Simulation summary

[PBEsol] cubic TiSnPb2O6 (#225), biaxial ε∥ = +1.5%, (001) plane: directionally averaged hole effective mass (harmonic mean) = 0.483 m_e, strain energy = 5.144 meV/atom, direction-averaged in-plane stress σip (positive for tension) = 4.477 GPa
[r2SCAN+rVV10] tetragonal MnF2(100) deposited on hexagonal AlN(10-10): W_sep = 1.74 J/m^2, shortest nearest-neighbour distance across the interface = 1.76 Å, interface dipole potential step ΔV = 0.48 eV